crystal, symmetry, system, functional, result
Cu2PdTi, Pmmn, -, r²SCAN, "ħω_p (intraband, unscreened) 3.71 eV; lowest bare plasma energy over all polarisations 2.94 eV; lowest plasmon energy ħω_pl 10.90 eV; fraction of incident sunlight absorbed by an opaque specimen 44 %; visible transmittance T_vis at a film thickness of 10 nm 21 %; width of the photon-energy range with hyperbolic dispersion 0.00 eV"
Ta2C(0001) [P-3m1] deposited on CaNb2O6(010) [Pbcn], -, -, r2SCAN+rVV10, minimum distance across the interface d_min 2.07 angstrom; interface dipole 0.691 eV
YbCN2, R-3m, -, HSE06, theoretical band gap 1.89 eV
perovskite TmLaO3(001) surface, -, "outermost layer 2 O, subsurface O", r²SCAN, γ_surf 1.29 J/m²